DFT results

DFT-PBE run on La3Mn2Ta2O12 (P1) finished: magnetic moment per formula unit = 0.18 μB